First-principles data

Calculations on trigonal AlInAg₂O₄ [P3̄m1] (at 600 K) with r2SCAN meta-GGA yield a κL along a of 6.5 W m-1 K-1, a κ_lat (b axis) of 6.5 W m-1 K-1 and a lattice thermal conductivity κl in the c direction of 7.6 W m-1 K-1. With r2SCAN meta-GGA, we obtain for tetragonal Sn₄GaAg₃Sr₂ [P4̄m2] an electric field gradient Vzz at Sr of 2.36 ×10²¹ V/m², an asymmetry parameter η of the Sr EFG tensor of 0.61, an abs(CQ) for Sr of 17.4 MHz, a position of the highest-frequency peak in the strontium NQR spectrum of 2.81 MHz, an electric field gradient Vzz at Ga of -3.99 ×10²¹ V/m² and an asymmetry parameter η of the Ga EFG tensor of 0.00. Calculations on monoclinic Hg₂KRbCl₆ [C2/c] with r²SCAN+rVV10 yield a V/N of 30.1 Å^3/atom. With r2SCAN meta-GGA, we obtain for rhombohedral Pt₃Hf₂Mg₂ [R3̄m] an occupation n_5d per Hf atom of 3.1, a band center ε_5d − EF of occupied Hf states of -3.45 eV, an occupation n_5d per Pt atom of 9.0 and a band center ε_5d − EF of occupied Pt states of -4.26 eV. With HSE06 hybrid DFT, we obtain for cubic FeRuTiGe [F4̄3m] (+1.5% uniaxial strain along [001]) a calculated bandgap energy of 1.29 eV. Calculations on tetragonal Al₃PdFe₂ (001) [P4/mmm] (terminated by Pd over Al) with r2SCAN meta-GGA yield a work function of 4.47 eV. Calculations on orthorhombic Ru₅Nb₂ScB₂ [Cmmm] with r2SCAN meta-GGA yield a density of states at the Fermi level of 0.40 per eV per atom. Calculations on orthorhombic ZnFe₂ [Cmcm] with r2SCAN meta-GGA yield a CIE L* of 79, an a* value of 2, a CIE b* of 1 and a CIE 1976 a,b chroma of 2. Calculations on orthorhombic CuYCaSe₂S [Cmcm] with r2SCAN meta-GGA yield a high-frequency dielectric constant of 7.01, a lattice contribution to the static dielectric constant of 9.79, a refraction index of 2.65, a Δn of 0.124, an electronic zero-frequency reflectivity R(0) of 0.204 and an electronic polarizability of 21.1 Å³ per formula unit. With r2SCAN meta-GGA, we obtain for tetragonal Ga₂V₅Ti [P4̄m2] (remark: the magnetic order is undecided) a net magnetization of 0.19 μB/atom. With r2SCAN meta-GGA, we obtain for Ta8Mn [I4/mmm] an absorption cross section per particle volume (C_abs/V) for a small sphere immersed in water, 400 to 700 nm of 16 μm²/μm³ and an absorption cross section per particle volume (C_abs/V) for a small sphere immersed in water, 700 to 1350 nm of 4.5 μm²/μm³. Calculations on tetragonal GeSi₃ [I4̄2d] (+1.5% uniaxial strain along [100]) with HSE06 hybrid DFT yield a V/N of 20.9 Å^3/atom. Calculations on hexagonal zirconium mononitride [P6̄2m] with DFT-LDA yield an electronic DOS in a window of about ±0.2 eV centered on the Fermi energy of 0.666 states/eV per atom. With r2SCAN meta-GGA, we obtain for triclinic PdY₄O₇ [P1̄] an electron effective mass for density of states calculations of 2.2 mₑ, a NC (300 K) of 8.2e+19 cm⁻³, an energy of the next conduction band above the lowest one of 1.59 eV, a mh* of 2.6 mₑ, a valence band DOS mass of 7.4 mₑ and a valence-band effective DOS at 300 K of 5.1e+20 cm⁻³. Calculations on orthorhombic LuAcTe₃ [Cmcm] with HISS (remark: without LO-TO splitting) yield a highest phonon wavenumber at q = 0 (without LO–TO splitting) of 165 1/cm. With r²SCAN with HSE06 band edges, we obtain for Al vacancy in ScAl7N8 [Cm] (site 2a at 0.51 0 0.01, in the growth that favours it most) (remark: further charges may be stable) a formation energy at the VBM for charge state -3 of 14.33 eV. With r2SCAN meta-GGA, we obtain for HfNF [P21/c] an occupation n_5d per Hf atom of 1.8, a band center ε_5d − E_VBM of occupied Hf states of -3.81 eV, an occupation n_2p per N atom of 4.2, a band center ε_2p − E_VBM of occupied N states of -2.58 eV, an occupation n_2p per F atom of 5.6 and a band center ε_2p − E_VBM of occupied F states of -6.19 eV. With r2SCAN meta-GGA, we obtain for tetragonal Ir₈W [I4/mmm] a D(EF) with spin-orbit interaction of 0.69 per eV per atom and a cohesion energy calculated with SO coupling of 6.69 eV atom⁻¹. With r²SCAN+U, we obtain for rhombohedral Ni₂Fe₃TiP₆O₂₄ [R3] a modulus of elasticity in shear of 56.1 GPa, a tensile modulus of 147 GPa, a Poisson's ratio ν of 0.31, a density ρ of 3.49 g/cm³, a bulk modulus under hydrostatic loading of 131 GPa and a universal anisotropic index of 0.20. Calculations on tetragonal SnZn₂BaGe [I4mm] with r2SCAN meta-GGA yield an abs(CQ) for Ge of 35.3 MHz and a position of the highest-frequency peak in the germanium NQR spectrum of 5.89 MHz. Calculations on cubic VGe [P2₁3] with PET-OMAD-S (machine-learned potential) yield a V/N of 13.9 Å^3/atom. With HSE06 + SOC, we obtain for tetragonal tantalum dioxide [I4₁/a] an intrinsic S at T = 900 K (DOS scattering model) of -593 μV/K. Calculations on orthorhombic Hf₂SrN₃ [Immm] with r2SCAN meta-GGA yield a modulus of elasticity in shear of 87.5 GPa, a tensile modulus of 223 GPa, a Poisson's ratio ν of 0.27, a density ρ of 9.21 g/cm³, a bulk modulus under hydrostatic loading of 158 GPa and a universal anisotropic index of 1.1. With r2SCAN meta-GGA, we obtain for powellite (calcium molybdate) a lattice vibrational free energy at 50 K of 70 meV/atom, a lattice vibrational free energy at 100 K of 68 meV/atom, a lattice vibrational free energy at 200 K of 59 meV/atom, a lattice vibrational free energy at 298 K of 42 meV/atom, a lattice vibrational free energy at 600 K of -46 meV/atom and a lattice vibrational free energy at 1000 K of -217 meV/atom.